DFT results

formula & symmetry & method & electronic DOS at the Fermi energy [per eV per atom] \\
\hline
Pd$_{6}$PtBi & P4/mmm & r2SCAN meta-GGA & 0.94 \\